Q: What does DFT-r2SCAN give for the (10-11) surface of Ba4ZrO6 (space group R-3c) (ending in O over Zr, from the bulk band edges)?
A: The surface ionization potential (IP) is 5.14 eV.

Task: estimate the r²SCAN+rVV10 result for the chalcopyrite CdSnAs2 (110) surface (space group I-42d, #122).
Answer: surface ionization potential (IP) 5.18 eV

Q: What does r²SCAN+D3(BJ)-ATM give for the YGaF6 (001) surface (space group Fm-3m, #225) (8.1 Å slab)?
A: The surface ionization potential (IP) is 9.42 eV.

Task: estimate the DFT-r2SCAN result for the 3R-CuScO2 (01-12) surface.
Answer: surface ionization potential (IP) 4.75 eV

Q: What does DFT-HSE06 give for the (20-1) surface of Ag2In2TeS3 (space group C2) (ending in S over In, from the bulk band edges)?
A: The surface ionization potential (IP) is 6.10 eV.

Task: estimate the GAM result for the Fr2KAlCl6 (110) surface (space group Fm-3m, #225) (15.0 Å slab).
Answer: surface ionization potential (IP) 6.24 eV

Task: estimate the DFT-PBEsol result for a sheet of Hf2TiS2Se4.
Answer: ionization potential (IP) 5.41 eV

Q: What does DFT-HSE06 give for the (0001) surface of Ba3Nb6Si4O26 (space group P-62m) (ending in 6 O over 3 Nb, from the bulk band edges)?
A: The surface ionization potential (IP) is 9.12 eV.

Task: estimate the DFT-HSE06 result for the YAsS (010) surface (space group Pnma, #62) (7.5 Å slab).
Answer: surface ionization potential (IP) 5.17 eV

Task: estimate the r²SCAN+rVV10 result for the BiGeTe3 (11-26) surface (space group P-31m, #162) (1.5 Te (out of BiGeTe3) termination above Ge0.5Te1.5 (out of BiGeTe3), BiGe0.5Te1.5 (out of BiGeTe3), BiGeTe1.5 (out of BiGeTe3) and BiGeTe3, from the bulk band edges).
Answer: surface ionization potential (IP) 5.11 eV

Q: What does DFT-HSE06 give for the BaMn2F6 (10-10) surface (space group P-31m, #162) (2 F termination above Mn, from the bulk band edges)?
A: The surface ionization potential (IP) is 6.32 eV.

Q: What does r²SCAN+U+rVV10 give for the Ca2TaMoO6 (10-1) surface (space group P21/m, #11)?
A: The surface ionization potential (IP) is 3.24 eV.

Q: What does DFT-r2SCAN give for the AgHg2Si2F13 (001) surface (space group P-1, #2)?
A: The surface ionization potential (IP) is 7.90 eV.

Task: estimate the DFT-r2SCAN result for the (110) surface of Ru2Si3 (space group Pbcn) (ending in Si over Si and Si, from the bulk band edges).
Answer: surface ionization potential (IP) 4.96 eV

Q: What does BLYP give for a sheet of TiSn2Se6?
A: The ionization potential (IP) is 5.50 eV.

Q: What does r²SCAN+rVV10 give for the (110) surface of LiNO3·3H2O (space group Cmcm) (ending in H over OH, from the bulk band edges)?
A: The surface ionization potential (IP) is 6.67 eV.

Q: What does r²SCAN+rVV10 give for the (40-1) surface of SrSe2F10 (space group C2/c) (ending in half a plane of F over SeF, F, F, half a plane of F, Sr, 2 F, F, F, SeF, SeF, F, F, 2 F and Sr, from the bulk band edges)?
A: The surface ionization potential (IP) is 8.30 eV.

Q: What does DFT-HSE06 give for the (10-17) surface of YScN2 (space group R-3m) (ending in half a plane of Y over N, from the bulk band edges)?
A: The surface ionization potential (IP) is 3.00 eV.

Q: What does HSE06+D3 give for an isolated sheet of ZrSnS3Se (space group Cm, #8) (1-layer) (remark: doubtful)?
A: The surface ionization potential (IP) is 6.93 eV.

Q: What does r²SCAN+rVV10 give for the MgZn2Te3 (010) surface (space group Cc, #9) (MgZnTe2 termination above MgZnTe2, from the bulk band edges)?
A: The surface ionization potential (IP) is 5.59 eV.

Q: What does DFT-HSE06 give for the Ba2Yb(BO3)2Cl (001) surface (space group P21/m, #11) (Ba termination above Cl, from the bulk band edges)?
A: The surface ionization potential (IP) is 5.54 eV.

Task: estimate the DFT-HSE06 result for the KAuS5 (010) surface (space group Ibam, #72) (half a layer of K termination above AuS2, from the bulk band edges).
Answer: surface ionization potential (IP) 4.87 eV

Q: What does DFT (LDA) give for an isolated sheet of WMoSSe3 (space group Pm, #6) (2 ML) (remark: doubtful)?
A: The surface ionization potential (IP) is 5.63 eV.

Q: What does DFT-HSE06 give for the TaRuAs (110) surface (space group F-43m, #216) (TaRuAs termination above TaRuAs, from the bulk band edges)?
A: The surface ionization potential (IP) is 4.34 eV.